Calculated properties

r²SCAN+SOC predicts that AgCuHgSnTe4 (I-4) (remark: The undoped crystal's own electrons and holes change the coefficient by 10 μV/K or more up to 10²⁰ per cm³ at 300 K, up to 10²⁰ at 600 K and up to 10²⁰ at 900 K, and the second set's often at heavier doping and lower temperature too. Those values, of which some even have their sign reversed, hang on the overlap, and on giving electrons and holes the same relaxation time. r2SCAN can close a real gap. HSE06 gives these bands a gap of 0.11 eV) has an a-axis Seebeck coefficient αa (undoped, T = 300 K) of -16 μV K⁻¹, an a-axis Seebeck coefficient αa (undoped, T = 600 K) of -33 μV K⁻¹, an a-axis Seebeck coefficient αa (undoped, T = 900 K) of -40 μV K⁻¹, an undoped c-axis Seebeck coefficient at 300 K of -1 μV K⁻¹, an undoped c-axis Seebeck coefficient at 600 K of -12 μV K⁻¹ and an undoped c-axis Seebeck coefficient at 900 K of -14 μV K⁻¹.
r²SCAN+SOC gives BaAgScSe2S (Cmcm) an a-axis Seebeck coefficient αa (undoped, T = 900 K) of -131 μV K⁻¹, an intrinsic Sbb(600 K) of 162 μV K⁻¹, an intrinsic Sbb(900 K) of 198 μV K⁻¹, an undoped c-axis Seebeck coefficient at 600 K of 423 μV K⁻¹ and an undoped c-axis Seebeck coefficient at 900 K of 408 μV K⁻¹.
r²SCAN+SOC predicts that Ga2SeS2 (Imm2) (remark: The undoped crystal's own electrons and holes change the coefficient by 10 μV/K or more up to 10¹⁸ per cm³ at 900 K, and the second set's often at heavier doping and lower temperature too. Those values hang on the gap, and on giving electrons and holes the same relaxation time. r2SCAN usually makes a gap too narrow. HSE06 gives these bands a gap of 1.66 eV) has an a-axis Seebeck coefficient αa (undoped, T = 600 K) of -151 μV K⁻¹, an a-axis Seebeck coefficient αa (undoped, T = 900 K) of -77 μV K⁻¹, an intrinsic Sbb(600 K) of -843 μV K⁻¹, an intrinsic Sbb(900 K) of -615 μV K⁻¹, an undoped c-axis Seebeck coefficient at 600 K of -895 μV K⁻¹ and an undoped c-axis Seebeck coefficient at 900 K of -651 μV K⁻¹.
HSE06+SOC predicts that InSe3 (P1) has an intrinsic Seebeck coefficient at 900 K of -447 μV K⁻¹.